r2SCAN meta-GGA run on As₃H₆O₁₁Tl (space group C2/m) finished: energy above hull = 0.0 meV/atom, cohesive energy = 3.83 eV/atom, density = 4.06 g/cm³, formation energy with spin-orbit coupling = -1.160 eV/atom
r2SCAN+rVV10 run on Y2MnBBi (space group Cmm2) finished: density = 6.96 g/cm³, energy above competing phases = 83 meV/atom, cohesive energy = 4.81 eV/atom, states at Fermi level = 0.42 per eV per atom
r2SCAN with HSE06 band edges run on monoclinic O₃Y₂ (space group C2/m), La dopant on an Y site (La(Y)), site 4i at 0.14 0 0.49 finished: zero phonon line (electron capture at charge +1) = 4.85 eV, relaxation energy (electron capture at charge +1) = 1.14 eV, mean phonon energy (electron capture at charge +1) = 55 meV, lower bound on the Huang Rhys factor (electron capture at charge +1) = 20.6, classical barrier to nonradiative capture (electron capture at charge +1) = 3.02 eV, emission peak if radiative (electron capture at charge +1) = 3.71 eV
r2SCAN meta-GGA run on Fe₃GaNi₄ (space group Fmmm) finished: density of states within about 0.4 eV of the Fermi level = 0.599 states/eV per atom, spin polarisation near the Fermi level = -48.06 %, largest spin moment on one atom = 3.043 μB
r2SCAN meta-GGA run on Lu₁₄O₄₇Si₁₄ (space group C2/m) finished: net moment = 0.0 μB/atom
r2SCAN+rVV10 run on SbTeY (space group P4/nmm) finished: permittivity at 633 nm (ε1) = 3.9, permittivity at 633 nm (ε2) = 6.4
r2SCAN meta-GGA run on O₆TaTlW (space group Ima2) finished: calculated band gap = 3.8 eV
r2SCAN shifted to the HSE06 gap run on Ag₂Gd₂S₃Se (space group Cm) finished: calculated onset above band gap = 0.54 eV, onset of direct absorption at 10 per μm = 2.99 eV, direct absorption at 589 nm = 0.014 per μm, efficiency of an ideal solar cell 0.5 μm thick by direct absorption = 8.7 %